crystal	space group	case	theory	remark	ΔHf [eV per atom]	measured
Al2BaTe4	Cccm, no. 66	-	AM05	doubtful: it includes the strain energy of another functional's geometry	-0.85	-
IMnO6Tl	P312, no. 149	-	r2SCAN	-	-0.98	-
Ga11PdSr	C2/m, no. 12	-	r2SCAN	-	-0.17	-
α-beryllium dichloride	Ibam, no. 72	-	rVV10	-	-1.59	formation enthalpy -494 kJ/mol (SiS2 type)
Ge2Sn	P-3m1, no. 164	-	PET-MAD-S 1.6 (machine-learned potential)	-	0.04	-
AgCoInLa2	P4/mmm, no. 123	-	r2SCAN	-	-0.21	-
ordered Fe2In0.5Ga0.5	P-3m1, no. 164	1/1 superlattice	PBEsol	-	0.04	-
Al3Ir2Y3	Pnma, no. 62	-	r2SCAN	-	-0.85	-
As2CoO7Sr	P21/c, no. 14	-	r2SCAN+U	-	-1.92	-
Cl4Li6O	R-3c, no. 167	-	r2SCAN	-	-2.00	-
K3O8P2Yb	C2/m, no. 12	-	r2SCAN	-	-2.73	-
α-NaAlO2	R-3m	-	r2SCAN	-	-2.79	NaAlO2 (Pna21): formation enthalpy -273 kcal/mol (298 K)
B2Mn2Si	P4/mbm, no. 127	-	r2SCAN	-	-0.28	-
HfLaN3Zr	P21/m, no. 11	-	r2SCAN	-	-1.76	-
YInO3	Ia-3, no. 206	configurationally random alloy	r2SCAN	-	-2.83	-
FeMgMnO4	P4122, no. 91	-	r2SCAN+U	-	-2.22	-